DFT results

crystal & symmetry & method & remark & result \\
\hline
MnInCu$_{2}$Se$_{4}$ & #121 & OFR2 & - & magnetic moment 4.0 μB per formula unit \\
Mo$_{2}$WO$_{6}$ & #136 & r²SCAN & - & net moment m per formula unit 0.00 μB \\
Al$_{3}$ZnLiP$_{4}$ & #42 & r2SCANh & - & total magnetic moment per formula unit 0.00 μB \\
WGdB$_{4}$ & #55 & r²SCAN & - & total magnetic moment 7.00 μB per formula unit \\
Sn$_{2}$O$_{3}$ (ditin trioxide) & #14 & HSE06 & - & net moment 0.00 μB/formula unit \\
NiFe$_{4}$Ti$_{5}$ & #123 & r²SCAN & - & total magnetic moment 1.37 μB/formula unit \\
AlSc & #119 & GGA-PBEsol & the magnetic order is undecided & magnetic moment per formula unit 0.00 μB \\
Pt$_{4}$Ni$_{3}$Mn & #139 & r²SCAN & - & total spin moment 8.01 μB/formula unit \\
Ti2Co2Ga & Immm & r²SCAN & - & magnetic moment 0.00 μB per formula unit \\
Ba$_{2}$H$_{2}$S & #164 & r2SCAN+rVV10 & - & net magnetic moment 0.00 μB/formula unit \\
hexagonal FeSe & P63/mmc & RPBE & other calculations of this phase find no net moment & net magnetic moment 2.47 μB/formula unit \\
Sc2Ni2PbBi & P-4m2 & r²SCAN & - & total spin moment 0.00 μB per formula unit \\
WAl & P4/nmm & r²SCAN & - & total spin moment 0.00 μB/formula unit \\
Bi$_{3}$Y$_{2}$La$_{3}$ & #193 & r2SCAN+rVV10 & - & magnetic moment 0.00 μB/formula unit \\
rhombohedral BiAlO3 & R3c & r²SCAN & - & net moment 0.00 μB/formula unit \\
PtMn$_{3}$O & #115 & GGA-PBEsol & - & total spin moment per formula unit 0.00 μB \\